La11Pt4In9 in Cmmm was studied in DFT-r2SCAN, where its states at the Fermi level equals 0.61 per eV per atom.

Within DFT-r2SCAN, In5PdBa in P4/mmm is found to have a states at the Fermi level of 0.39 per eV per atom.

Within DFT-r2SCAN, SrRuAl11 in C2/m is found to have a states at the Fermi level of 0.38 per eV per atom.

Within DFT-r2SCAN, ScCoRuP2 in I-4m2 is found to have a states at the Fermi level of 0.41 per eV per atom.